Simulation summary

Compound, Space group, System, Theory, Remark, Result
GeS2, No. 137, sulfur vacancy defect, HSE, -, (0/-1) thermodynamic transition level above the valence band edge 1.61 eV; (0/-1) thermodynamic transition level below the conduction band edge 0.65 eV
intermetallic Sc2ZnAl2, No. 127, -, r²SCAN, -, E_form -0.42 eV/atom
Co6N (cobalt nitride), No. 162, -, PBEsol+SOC, -, density of electronic states g(E) within roughly 0.2 eV on either side of the Fermi level 1.242 states/eV per atom; largest atomic spin magnetic moment 1.481 μ_B; magnitude of the largest atomic orbital magnetic moment 0.060 μ_B
Sr2HfSnO6 (strontium hafnium tin oxide), No. 225, -, HSE, -, calculated E_g (direct) 5.76 eV; calculated E_g^SOC 5.76 eV; calculated lowest direct bandgap including spin-orbit interaction 5.76 eV
Fd-3m HfMo2(110) on Pbca HfO2(010), -, -, r2SCAN+rVV10 with HSE06 band edges, this method failed a lab check: a barrier's change between two metals on one substrate, n-type SBH 1.20 eV; p-type SBH 4.81 eV
Cs2YbCuCl6 (cesium ytterbium copper chloride), No. 225, -, r2SCAN+rVV10, -, E_form -2.13 eV/atom
BaMgZnV2O8, No. 45, -, r²SCAN, -, elastic modulus c44 51.6 GPa; elastic modulus c55 59.2 GPa; elastic modulus c66 58.9 GPa
TiV3W4, Pmmm, -, r²SCAN, -, V–W nearest-neighbor distance 2.61 Å; Ti–W nearest-neighbor distance 2.68 Å
intermetallic Au8In2Ga, No. 71, -, r²SCAN, -, Au 5d projected DOS at the Fermi level (states/eV per Au atom) 0.086; In 5s projected DOS at the Fermi level (states/eV per In atom) 0.12; In 5p projected DOS at the Fermi level (states/eV per In atom) 0.41; Ga 4s projected DOS at the Fermi level (states/eV per Ga atom) 0.12; Ga 4p projected DOS at the Fermi level (states/eV per Ga atom) 0.31
fcc Pt(100)/rock-salt GdSb(100), -, -, r2SCAN+rVV10, -, work of separation W_sep 3.33 J/m²; shortest interatomic distance across the interface 2.64 Å; Φ(Pt) − Φ(GdSb) 1.71 eV
intermetallic Re6IrPd, No. 187, -, r²SCAN, -, optical absorption per unit volume of a small spherical particle in water between 400 and 700 nm 6.6 μm²/μm³; optical absorption per unit volume of a small spherical particle in water between 700 and 1350 nm 3.8 μm²/μm³
PrSn2, Cmmm, -, r²SCAN, -, 5d-projected electron count per Pr site in the occupied bands 2.4; mean energy of the filled praseodymium 5d states measured from the Fermi level -2.04 eV; 5s-projected electron count per Sn site in the occupied bands 1.4; mean energy of the filled tin 5s states measured from the Fermi level -7.06 eV; 5p-projected electron count per Sn site in the occupied bands 2.6; mean energy of the filled tin 5p states measured from the Fermi level -2.17 eV